Computed values

## RuAsP [Pmn21]
r²SCAN results
isochoric specific heat capacity (298 K): 0.315 kJ/(kg K)

## SmEr3S6 [P21/m]
r²SCAN results
isochoric specific heat capacity (298 K): 0.273 kJ/(kg K)